Computed values

| crystal | symmetry | case | method | remark | result |
|---|---|---|---|---|---|
| MgYGaO4 | Imma | - | HLE17 | doubtful | orientationally averaged effective hole mass (harmonic average) 2.329 m_e |
| BaRhAsO6 | P312 | - | HISS | - | orientationally averaged effective hole mass (harmonic average) 1.759 m_e; largest on-site spin moment 1.099 μB |
| ordered Mo0.25W0.75S1.75Te0.25 | P3m1 | - | SCAN+rVV10 | - | orientationally averaged effective hole mass (harmonic average) 1.440 m_e |
| NaYOsH6 | F-43m | - | PBEsol | doubtful | orientationally averaged effective hole mass (harmonic average) 6.690 m_e |
| LiScHf2O6 | R3 | - | r2SCAN | doubtful | orientationally averaged effective hole mass (harmonic average) 3.414 m_e |
| AgHgSI | Pmma | +2.4% (001) biaxial strain | r2SCAN | doubtful | orientationally averaged effective hole mass (harmonic average) 1.306 m_e |
| LuRhH6 | R-3m | - | r2SCAN | - | orientationally averaged effective hole mass (harmonic average) 0.239 m_e; G_H 47.06 GPa; Hill-averaged Young's modulus 119.4 GPa; C11 169.6 GPa; C12 45.18 GPa |
| 1T-HfSe2 | P-3m1 | +1.5% uniaxial strain along [0001] | optB88-vdW | - | orientationally averaged effective hole mass (harmonic average) 0.258 m_e; strain energy 0.847 meV atom⁻¹; σ (uniaxial, tension positive) 0.646 GPa |
| InGa2Al3P6 | P3m1 | - | GAM | - | orientationally averaged effective hole mass (harmonic average) 0.444 m_e |
| Pb3CdSSe3 | Imm2 | +2% uniaxial strain along [100], other dimensions held | PBEsol | - | orientationally averaged effective hole mass (harmonic average) 0.246 m_e |
| CsLiZrF6 | P312 | - | BEEF-vdW | - | orientationally averaged effective hole mass (harmonic average) 2.812 m_e |
| In2GaPAs2 | I-4m2 | - | TASK | - | orientationally averaged effective hole mass (harmonic average) 0.150 m_e |
| H2CdF4 | C2/m | - | PBEsol | - | orientationally averaged effective hole mass (harmonic average) 2.471 m_e |
| MgBi2O4 | C2/m | under 1.5 GPa pressure | HSE06 | doubtful | orientationally averaged effective hole mass (harmonic average) 0.901 m_e |
| CsNaCdO2 | C2/m | - | r²SCAN+D3(BJ)-ATM | doubtful | orientationally averaged effective hole mass (harmonic average) 2.421 m_e |
| Li2Ba2SbBi | P-6m2 | shear strain of +4.5% between the [0001] and [11-20] directions | PBEsol | - | orientationally averaged effective hole mass (harmonic average) 0.153 m_e; strain energy 5.345 meV atom⁻¹; shear stress 1.208 GPa |